- LiTl3Te2 [Ibam]: r2SCAN+rVV10 band centre from the valence band top (filled shells, Te 5p) -1.97 eV
- RbTlHg2Cl8 [P-1]: r2SCAN+rVV10 band centre from the valence band top (filled shells, Hg 5d) -5.40 eV, electrons per atom (filled shells, Cl 3p) 5.5, band centre from the valence band top (filled shells, Cl 3p) -1.44 eV
- RbCuPaS3 [Cmcm]: r2SCAN+rVV10 band centre from the valence band top (filled shells, Pa 5f) -1.29 eV, electrons per atom (filled shells, S 3p) 4.7, band centre from the valence band top (filled shells, S 3p) -4.03 eV
- RbSnSbTe3 [P21/m]: r2SCAN+rVV10 band centre from the valence band top (filled shells, Sb 5s) -8.73 eV, electrons per atom (filled shells, Sb 5p) 2.6, electrons per atom (filled shells, Te 5s) 1.8, band centre from the valence band top (filled shells, Te 5s) -11.02 eV, electrons per atom (filled shells, Te 5p) 4.5, band centre from the valence band top (filled shells, Te 5p) -2.40 eV